DFT results

crystal & space group & case & theory & E$_{vac}$ − E$_{VBM}$ [eV] \\
\hline
monoclinic CrSO$_4$F (1 1 $\bar{1}$) surface & #15 & O-terminated, with S, O and 2 O beneath, from the bulk band edges & DFT-HSE06 & 10.98 \\
SrCr2(P2O7)2 & P-1 & (001) surface, ending in half a plane of SrCr over O, from the bulk band edges & r2SCAN+U & 4.62 \\
BaCa2Sb2 & P-3m1 & (10-11) surface & r2SCAN+rVV10 & 3.67 \\
monoclinic LaGeS$_3$ (1 0 $\bar{2}$) surface & #14 & S-terminated, with La beneath, from the bulk band edges & DFT-r2SCAN & 5.24 \\